Compound & System & Theory & Work function φ [eV] \\
\hline
Sc3AuAl2 & (110) film, about 10 Å thick, with In for the outermost Al & r²SCAN & 4.30 \\